Within the RPA on a reaction (on r²SCAN's orbitals), orthorhombic MgBe2H6 in Ibam is found to have a ΔE_RPA for H2 evolution of 0.28 eV per molecule.